DFT results

At the DFT-r2SCAN level, Zr2Fe3Ir [R-3m, No. 166] shows a cell volume V (hexagonal axes) of 279.4 Å³ and a number of formula units Z of 3.